Calculated properties

r2SCAN gives monoclinic La3ScAs4Te4 (space group Pm) a formation enthalpy of -1.4 eV per atom.
r²SCAN+rVV10 gives triclinic Tl4H4Te2O10·10H2O (space group P-1) a formation enthalpy of -1.1 eV per atom.